PBEsol gives YNbN2 [P63/mmc] a unit cell volume of 95.20 Å³ and a number of atoms in the cell of 8.

r²SCAN gives TiIrRhCd [F-43m] a unit cell volume of 245.9 Å³, a number of atoms in the cell of 16 and a volume per atom of 15.37 Å³.